First-principles data

| Formula | Space group | System | Functional | Remark | Result |
|---|---|---|---|---|---|
| ordered Ga0.75Al0.25N | Pm | - | r2SCAN meta-GGA | - | r.m.s. amplitude of vibration of nitrogen parallel to the a axis at 298 K 0.061 Å; rms vibrational amplitude of N in the b direction at 298 K 0.061 Å; 298 K rms displacement ⟨u_c²⟩^(1/2) of nitrogen atoms 0.060 Å |
| K2CaSi4O10 | P-1 | - | r2SCAN meta-GGA | - | average K Bader charge 0.88 e; average Ca Bader charge 1.63 e; average Si Bader charge 3.33 e; average O Bader charge -1.67 e |
| ThNi5Ge2 | Immm | no spin | r2SCAN meta-GGA | - | formation enthalpy -0.4 eV atom⁻¹ |
| epsilon-In2S3 | - | +1% uniaxial strain along [11-20] | r2SCAN meta-GGA | - | hole eff. mass (directional harmonic avg.) 0.708 m_e; strain energy 0.579 meV per atom; uniaxial normal stress (compression negative) 0.835 GPa |
| AgCu2PSe4 | I-42m | - | GGA-PBEsol | doubtful: the gap is so narrow that the bands may be crossed or inverted | calculated direct gap E_g,dir 0.073 eV |
| Fm-3m MgO(100) on Pnma Ca2Si(100) | - | - | r²SCAN+rVV10 with HSE06 band edges | - | valence band offset (MgO relative to Ca2Si) -4.34 eV; conduction band offset (MgO relative to Ca2Si) 1.68 eV |
| Sr3Ga2P4 | C2/c | at 600 K | r2SCAN meta-GGA | - | lattice thermal conductivity along the a axis 1.2 W/m-K; LTC along the b-axis 1.2 W/m-K; κ_L,c 1.1 W/m-K |
| amorphous Ti0.6B0.4O1.8/GaN stack | - | - | r²SCAN with hybrid band edges | a learned potential made the glass | valence-edge offset (barrier for holes) 1.204 eV |
| WFe2Ni | P4/mmm | at 2.5 GPa | SOGGA | - | mean atomic volume 11 Å3/atom |
| Zr2NbGe2 | P4/mbm | - | r2SCAN meta-GGA | - | rigidity modulus 97 GPa; elastic modulus (E) 240 GPa |
| ScOBr | Pmmn | - | r²SCAN+rVV10 | without LO-TO splitting | highest-frequency Γ mode without LO–TO splitting 583 cm^-1 |
| C26H22N2O10S2 | P-1 | - | r²SCAN+rVV10 | - | mean atomic volume 10 Å3/atom |
| AgZnGaSe3 | Cm | - | r²SCAN+rVV10 and r²SCAN | - | electron Fröhlich coupling constant 0.253; stabilisation energy of the electron polaron 7.3 meV; polaron-renormalized electron effective mass 0.11 m_e; hole polaron coupling constant (Froehlich alpha) 0.880; stabilisation energy of the hole polaron 26 meV; effective mass of the hole polaron 1.1 m_e |
| Ba2Pt3InSn4 | P-4m2 | - | r2SCAN meta-GGA | - | Ba-5d N(E_F) per eV per Ba atom 0.41; Pt-5d N(E_F) per eV per Pt atom 0.24; In-5s N(E_F) per eV per In atom 0.069; In-5p N(E_F) per eV per In atom 0.21; Sn-5s N(E_F) per eV per Sn atom 0.047; Sn-5p N(E_F) per eV per Sn atom 0.41 |
| Ba4BiOTe | Cmcm | - | r²SCAN+rVV10 | - | n(O 2p) per atom summed over filled states 5.3; oxygen 2p band centre (filled states only, Fermi level at zero) -4.28 eV; n(Te 5s) per atom summed over filled states 1.9; tellurium 5s band centre (filled states only, Fermi level at zero) -12.13 eV; n(Te 5p) per atom summed over filled states 5.3; tellurium 5p band centre (filled states only, Fermi level at zero) -3.87 eV |
| Sc7Co2Te2 | Imm2 | - | r2SCAN meta-GGA | - | maximum spin moment within an atomic sphere 0.31 μ_B |
| SrMgSn6 | Amm2 | - | r2SCAN meta-GGA | - | spectral position of the reflectivity minimum 600 nm; minimum reflectance of the dip 65 % |
| PSe | C2/m | at 300 K | r²SCAN+rVV10 | - | lattice thermal conductivity along the a axis 0.88 W/m-K; LTC along the b-axis 13 W/m-K; κ_L,c 1.1 W/m-K |
| Ti2BiS | R-3m | - | r2SCAN meta-GGA | - | CIELAB lightness 77; a* value 4; b* (CIELAB color) -2; CIELAB chroma C* 4 |
| Mg5SnCl12 | C2/m | - | r²SCAN+rVV10 | - | formation enthalpy -2.0 eV atom⁻¹ |
| InCrCl2F | P4/mmm | - | r²SCAN+U | - | mean atomic volume 21 Å3/atom |
| Sr2AgCuO4 | P4/mmm | - | r2SCAN meta-GGA | without LO-TO splitting | highest-frequency Γ mode without LO–TO splitting 552 cm^-1 |
| rhombohedral SrSn2As2(0001)/hexagonal Zr5Ge3(0001) | - | - | r²SCAN+rVV10 | - | work of separation per unit area 1.85 J/m^2; smallest cross-interface atomic separation 2.80 Å; Φ(SrSn2As2) − Φ(Zr5Ge3) 0.678 eV |
| SrVNO2 | Ima2 | - | PET-OMAD-S (machine-learned potential) | - | mean atomic volume 12 Å3/atom |